DFT results

According to HSE06, AgCr3O8 (space group C2/m, no. 12) has a largest sphere-integrated Cr moment magnitude of 2.38 Bohr magnetons.
At the HSE06 level, LaMoO6Sr2 (space group P21/c, no. 14) shows a largest sphere-integrated Mo moment magnitude of 0.51 Bohr magnetons.